compound; symmetry; functional; result
Sn2CuPd; P-3m1; r²SCAN; "imaginary part of the interband dielectric function at 3 eV 7.6; imaginary part of the interband dielectric function at 5 eV 5.7"
AlFePt2; P4/mmm; r²SCAN; "imaginary part of the interband dielectric function at 0.5 eV 34; imaginary part of the interband dielectric function at 0.75 eV 44; imaginary part of the interband dielectric function at 1 eV 48; imaginary part of the interband dielectric function at 1.25 eV 44; imaginary part of the interband dielectric function at 1.5 eV 35; imaginary part of the interband dielectric function at 2 eV 23"
BaCuSi2; Pmmn; r²SCAN; "imaginary part of the interband dielectric function at 0.5 eV 10; imaginary part of the interband dielectric function at 0.75 eV 8.4; imaginary part of the interband dielectric function at 1 eV 11; imaginary part of the interband dielectric function at 1.25 eV 14; imaginary part of the interband dielectric function at 1.5 eV 12; imaginary part of the interband dielectric function at 2 eV 12"
Bi5Zn2Ca5; C2/m; r2SCAN+rVV10; "imaginary part of the interband dielectric function at 0.5 eV 21; imaginary part of the interband dielectric function at 0.75 eV 16; imaginary part of the interband dielectric function at 1 eV 15; imaginary part of the interband dielectric function at 1.25 eV 15; imaginary part of the interband dielectric function at 1.5 eV 14; imaginary part of the interband dielectric function at 2 eV 19"
HfZr2Au; P4/mmm; r²SCAN; "imaginary part of the interband dielectric function at 0.5 eV 67; imaginary part of the interband dielectric function at 0.75 eV 50; imaginary part of the interband dielectric function at 1 eV 34; imaginary part of the interband dielectric function at 1.25 eV 39; imaginary part of the interband dielectric function at 1.5 eV 38; imaginary part of the interband dielectric function at 2 eV 30"
AgCaO2; C2/m; r²SCAN; "imaginary part of the interband dielectric function at 3 eV 2.5; imaginary part of the interband dielectric function at 5 eV 2.5"
K2RbTe3; Cmcm; r2SCAN+rVV10; "imaginary part of the interband dielectric function at 3 eV 1.5; imaginary part of the interband dielectric function at 5 eV 5.5"
AuPt2Sr3; Cmmm; r²SCAN; "imaginary part of the interband dielectric function at 3 eV 8.3; imaginary part of the interband dielectric function at 5 eV 4.7"
La2PdPt6B; R-3m; r²SCAN; "imaginary part of the interband dielectric function at 0.5 eV 55; imaginary part of the interband dielectric function at 0.75 eV 45; imaginary part of the interband dielectric function at 1 eV 29; imaginary part of the interband dielectric function at 1.25 eV 23; imaginary part of the interband dielectric function at 1.5 eV 22; imaginary part of the interband dielectric function at 2 eV 20"
Tl4TeSe4; C2/m; r2SCAN+rVV10; "imaginary part of the interband dielectric function at 3 eV 21; imaginary part of the interband dielectric function at 5 eV 5.6"
Cu3Hf5; P4/mmm; r²SCAN; "imaginary part of the interband dielectric function at 3 eV 15; imaginary part of the interband dielectric function at 5 eV 9.5"
Mg5TaPt6; Cmmm; r²SCAN; "imaginary part of the interband dielectric function at 3 eV 11; imaginary part of the interband dielectric function at 5 eV 7.1"